DFT results

At the r²SCAN level, orthorhombic La3Ru [Pnma, #62] shows a unit cell volume of 498.4 Å³, a number of formula units Z of 4 and a volume per atom of 31.15 Å³. At the PET-OMAD-S (machine-learned potential) level, monoclinic BiIn6SbTe4 [C2/m, #12] shows a volume of the conventional unit cell (Z = 2) of 691.4 Å³. According to r2SCAN+U, tetragonal CrGaNiO4 [P4122, #91] has a cell volume V (28 atoms) of 283.1 Å³. At the r²SCAN level, orthorhombic IrRhSb [Pnma, #62] shows a unit cell volume (Z = 4) of 196.6 Å³. At the vdW-DF level, NbIr2 [I4/mmm] shows a volume of the conventional unit cell of 99.42 Å³, a number of atoms in the cell of 6 and a volume per atom of 16.57 Å³. According to r2SCAN+D4+SOC, Sb3GaP4 [P3m1] has a unit cell volume (Z = 1) of 236.7 Å³. According to GGA-PBEsol, cubic Ba2S6WZn [Fm-3m, #225] has a conventional cell volume of 878.2 Å³ and a number of formula units Z of 4. According to PET-OMat-S (machine-learned potential), Mg2Zn4Se5Te [P3m1] has a conventional cell volume (12 atoms) of 309.3 Å³. According to r²SCAN, rhombohedral AgLiNbO6Ta [R3, #146] has a cell volume V (hexagonal axes, Z = 3) of 347.0 Å³. At the GGA-PBEsol level, Li2ZrMoO6 [R3] shows a volume of the conventional unit cell (hexagonal axes) of 321.7 Å³ and a number of formula units Z of 3. According to r²SCAN, tetragonal PuSn2 [I41/amd, #141] has a volume of the unit cell of 629.5 Å³, a number of atoms in the cell of 24 and a volume per atom of 26.23 Å³. At the HSE level, trigonal O15Sr5Ta4 [P-3m1, #164] shows a volume of the conventional unit cell (24 atoms) of 321.0 Å³. At the PBE0 level, BaSr3O4 [Pm-3m] shows a volume of the conventional unit cell of 145.7 Å³ and a number of atoms in the cell of 8. At the mBEEF level, Cs2MgCdAs2 [P-4m2] shows a cell volume V of 194.1 Å³ and a number of atoms in the cell of 6. At the DFT-LDA level, cubic elpasolite Cl6Cs2InK shows a unit cell volume of 1193 Å³ and a number of atoms in the cell of 40. At the r²SCAN level, tetragonal CuIrSc2 [P4/mmm, #123] shows a unit cell volume of 67.12 Å³, a number of atoms in the cell of 4 and a volume per atom of 16.78 Å³. At the r²SCAN level, bcc Nb shows a unit cell volume (2 atoms) of 35.94 Å³. At the GGA-PBEsol level, monoclinic Al3As5Ga2InP [Cm, #8] shows a unit-cell volume of 555.6 Å³, a number of atoms in the cell of 24 and a volume per atom of 23.15 Å³. At the GGA-PBEsol level, rutile (O2Ti) shows a cell volume (6 atoms) of 62.30 Å³. According to PBEsol+D3(BJ), rhombohedral H2ILa [R-3m, #166] has a unit cell volume (hexagonal axes, Z = 6) of 457.9 Å³ and a volume per atom of 19.08 Å³. At the r2SCAN+rVV10 level, monoclinic As6K2Si7 [C2/m, #12] shows a unit cell volume of 1546 Å³ and a number of formula units Z of 4. According to PET-MAD-S 1.6 (machine-learned potential), rhombohedral C2N3Ti4V [R3m, #160] has a unit cell volume (hexagonal axes) of 287.9 Å³ and a number of formula units Z of 3. At the GGA-PBE level, cubic CdGdHgPt [F-43m, #216] shows a volume of the unit cell (Z = 4) of 349.9 Å³. At the HSE level, tetragonal Ag2CuGeTe4 [I-42m, #121] shows a unit-cell volume of 471.8 Å³, a number of formula units Z of 2 and a volume per atom of 29.49 Å³.